Calculated properties

Calculations on Bi2Ta3Nb3S12 [P-62m] (temperature: 300) with r²SCAN yield a share of the heat-carrying phonons' scattering that is by four-phonon collisions at 300 K by the Boltzmann equation in r2SCAN of 6.4 % and a free path beyond which half of the heat is carried at 300 K by the Boltzmann equation in r2SCAN of 45.9 nm.